- lithium zirconium tin selenide (Li2ZrSnSe4) [P2/m, No. 10]: DFT (r2SCAN) d_NN(Zr–Se) 2.69 Å, d_NN(Li–Se) 2.73 Å, d_NN(Sn–Se) 2.90 Å
- intermetallic Sc4TaRh5 [P4/mmm, No. 123]: DFT (r2SCAN) occupation n_3d per Sc atom 1.8, scandium 3d band centre (filled states only, Fermi level at zero) -2.75 eV, occupation n_5d per Ta atom 3.8, tantalum 5d band centre (filled states only, Fermi level at zero) -3.49 eV, occupation n_4d per Rh atom 8.4, rhodium 4d band centre (filled states only, Fermi level at zero) -3.13 eV
- ScRh2B3 [Cmcm]: DFT (r2SCAN) resistivity × MFP, worst axis 60.9 ×10⁻¹⁶ Ω m²
- RaCo2(PO4)2 [R-3, No. 148]: r2SCAN+U modulus of the Co atomic spin moment with SO coupling 2.63 Bohr magnetons, net spin magnetisation including spin-orbit coupling 5.99 μB per formula unit
- intermetallic CaAl3 [R-3m, No. 166]: DFT (r2SCAN) compression modulus 64 GPa
- lanthanum gallium tin oxide (La3Ga5SnO14) [P321, No. 150], O vacancy (VO), 6g (0.08, 0.23, 0.76): DD-RSH-CAM (remark: further charges may be stable; By its imaginary polar vibration the perfect crystal would distort at 0 K, and these numbers are for the undistorted form) (0/2+) defect level above the top of the valence band 4.17 eV, (0/2+) defect level below the bottom of the conduction band 2.46 eV
- KHg2O2I [P6_222, No. 180], T = 300 K: r2SCAN+rVV10 median group velocity v_g of the heat carriers in the most thermally resistive direction 1.1 km s⁻¹, median τ of heat-carrying phonons along the direction of lowest κ 5.4 ps
- intermetallic Pt2Zn3Sn2 [P6_3/mmc, No. 194]: DFT (r2SCAN) Pt 5d partial density of states at the Fermi level per eV per Pt atom 0.14, Zn 3d partial density of states at the Fermi level per eV per Zn atom 0.007, Sn 5s partial density of states at the Fermi level per eV per Sn atom 0.057, Sn 5p partial density of states at the Fermi level per eV per Sn atom 0.32